DFT results

potassium niobium bromide KNbBr6 (No. 216)
functional: r2SCAN+rVV10
ΔE_hull: 28 meV/atom
energy of cohesion: 3.31 eV atom⁻¹
density: 3.68 g/cm³

CuAu-ordered Ga0.5Al0.5N
functional: r²SCAN
ΔE_hull: 16 meV/atom
energy of cohesion: 5.13 eV atom⁻¹
density: 4.75 g/cm³

lithium copper fluoride Li6CuF8 (No. 139)
functional: r²SCAN
ΔE_hull: 43 meV/atom
energy of cohesion: 4.22 eV atom⁻¹
density: 3.16 g/cm³

ordered Ba0.5Sr0.5O2 (No. 12)
functional: r²SCAN
ΔE_hull: 37 meV/atom
energy of cohesion: 4.59 eV atom⁻¹
density: 5.13 g/cm³

LiY2IrO6 (P21/c)
functional: r²SCAN
ΔE_hull: 6 meV/atom
energy of cohesion: 6.00 eV atom⁻¹
density: 6.95 g/cm³
spin-orbit-corrected formation energy per atom: -2.612 eV atom⁻¹
cohesive energy with SOC: 5.93 eV atom⁻¹

rubidium copper mercury chloride RbCu2HgCl6 (No. 2)
functional: r2SCAN+U+rVV10
ΔE_hull: 47 meV/atom
density: 4.23 g/cm³
spin-orbit-corrected formation energy per atom: -1.023 eV atom⁻¹

CsGa(SeO4)2 (No. 147)
functional: r²SCAN
ΔE_hull: 0.0 meV/atom
energy of cohesion: 3.85 eV atom⁻¹
density: 4.15 g/cm³

Ba2MgAsP (Cmc21)
functional: r2SCAN+rVV10
ΔE_hull: 9 meV/atom
energy of cohesion: 3.81 eV atom⁻¹
density: 4.32 g/cm³

LiSrSeCl (R-3m)
functional: r2SCAN+rVV10
ΔE_hull: 70 meV/atom
energy of cohesion: 4.08 eV atom⁻¹
density: 3.41 g/cm³

cobalt gold sulfide CoAuS2 (No. 166)
functional: r²SCAN
ΔE_hull: 0.0 meV/atom
energy of cohesion: 3.96 eV atom⁻¹
density: 7.89 g/cm³
spin-orbit-corrected formation energy per atom: -0.436 eV atom⁻¹

nickel palladium oxide Ni6PdO8 (No. 225)
functional: r2SCAN+U
ΔE_hull: 1 meV/atom
density: 6.60 g/cm³

KAg2NbSe4 (Ama2)
functional: r2SCAN+rVV10
ΔE_hull: 21 meV/atom
energy of cohesion: 3.84 eV atom⁻¹
density: 4.75 g/cm³